DFT results

compound, symmetry, theory, imaginary part of the dielectric constant due to interband transitions at 3 eV, imaginary part of the dielectric constant due to interband transitions at 5 eV
Ag₃Pt₅, "Amm2, no. 38", r²SCAN, 10, 4.8